r²SCAN run on YScZn (No. 194) finished: E above hull = 40 meV per atom, atomization energy per atom = 3.45 eV atom⁻¹, N(E_F) = 0.24 per eV per atom, Sommerfeld constant without mass enhancement = 1.74 mJ/(mol K²), ρ = 4.82 g cm⁻³
r²SCAN run on MgTi₂S₄ (No. 12) finished: E above hull = 35 meV per atom, atomization energy per atom = 4.89 eV atom⁻¹, N(E_F) = 0.25 per eV per atom, Sommerfeld constant without mass enhancement = 4.13 mJ/(mol K²), ρ = 3.21 g cm⁻³
r²SCAN run on CeRuSi₂ (No. 11) finished: E above hull = 0.0 meV per atom, atomization energy per atom = 5.78 eV atom⁻¹, N(E_F) = 0.58 per eV per atom, Sommerfeld constant without mass enhancement = 5.48 mJ/(mol K²), ρ = 6.69 g cm⁻³
r²SCAN run on BaCa₂Ga₂ (No. 12) finished: E above hull = 60 meV per atom, atomization energy per atom = 2.76 eV atom⁻¹, N(E_F) = 0.73 per eV per atom, Sommerfeld constant without mass enhancement = 8.60 mJ/(mol K²), ρ = 3.45 g cm⁻³
r²SCAN run on TiTaC2 (R-3m) finished: E above hull = 10 meV per atom, atomization energy per atom = 7.86 eV atom⁻¹, N(E_F) = 0.28 per eV per atom, Sommerfeld constant without mass enhancement = 2.68 mJ/(mol K²), ρ = 9.86 g cm⁻³, formation energy with SOC = -0.893 eV atom⁻¹
r2SCAN+rVV10 run on Ba₇BiSb₂O₂ (No. 139) finished: E above hull = 17 meV per atom, atomization energy per atom = 4.23 eV atom⁻¹, N(E_F) = 0.38 per eV per atom, Sommerfeld constant without mass enhancement = 10.7 mJ/(mol K²), ρ = 5.85 g cm⁻³, formation energy with SOC = -1.778 eV atom⁻¹
r²SCAN run on Zr₂NbZn (No. 123) finished: E above hull = 55 meV per atom, atomization energy per atom = 4.93 eV atom⁻¹, N(E_F) = 1.07 per eV per atom, Sommerfeld constant without mass enhancement = 10.08 mJ/(mol K²), ρ = 7.30 g cm⁻³
r²SCAN run on VB₃ (No. 12) finished: E above hull = 35 meV per atom, atomization energy per atom = 6.36 eV atom⁻¹, N(E_F) = 0.18 per eV per atom, Sommerfeld constant without mass enhancement = 1.68 mJ/(mol K²), ρ = 4.49 g cm⁻³